## Zr2Ni2InBi (No. 122)
r2SCAN results
Fröhlich electron-phonon coupling parameter for holes: 0.229
binding energy of the hole polaron: 6.9 meV
h⁺ polaron eff. mass: 1.2 m0
average longitudinal optical (LO) phonon energy: 30 meV

## YInGeS4 (No. 4)
r²SCAN+rVV10 and r²SCAN results
Fröhlich electron-phonon coupling parameter for holes: 2.46
binding energy of the hole polaron: 54 meV
h⁺ polaron eff. mass: 1.3 m0
average longitudinal optical (LO) phonon energy: 21 meV

## ordered SrTe0.75S0.25 (No. 13)
r²SCAN+rVV10 and r²SCAN results
Fröhlich electron-phonon coupling parameter for holes: 1.85
binding energy of the hole polaron: 44 meV
h⁺ polaron eff. mass: 0.71 m0
average longitudinal optical (LO) phonon energy: 23 meV

## Ca3Hf2ZrN6 (No. 12)
r2SCAN results
Fröhlich electron-phonon coupling parameter for holes: 1.04
binding energy of the hole polaron: 75 meV
h⁺ polaron eff. mass: 0.61 m0
average longitudinal optical (LO) phonon energy: 71 meV

## ZrO2 (Pca21)
r2SCAN results
Fröhlich electron-phonon coupling parameter for holes: 3.24
binding energy of the hole polaron: 266 meV
h⁺ polaron eff. mass: 4.8 m0
average longitudinal optical (LO) phonon energy: 79 meV

## cubic ZrW2O8 (No. 198)
r2SCAN results
Fröhlich electron-phonon coupling parameter for holes: 7.36
average longitudinal optical (LO) phonon energy: 61 meV

## NaNb3O8 (No. 59)
r2SCAN results
Fröhlich electron-phonon coupling parameter for holes: 5.74
average longitudinal optical (LO) phonon energy: 74 meV

## HfSe3 (No. 11)
r²SCAN+rVV10 and r²SCAN results
Fröhlich electron-phonon coupling parameter for holes: 0.547
binding energy of the hole polaron: 12 meV
h⁺ polaron eff. mass: 0.68 m0
average longitudinal optical (LO) phonon energy: 22 meV

## La2InRhO6 (P21/c)
r2SCAN results
Fröhlich electron-phonon coupling parameter for holes: 3.16
binding energy of the hole polaron: 175 meV
h⁺ polaron eff. mass: 4.4 m0
average longitudinal optical (LO) phonon energy: 53 meV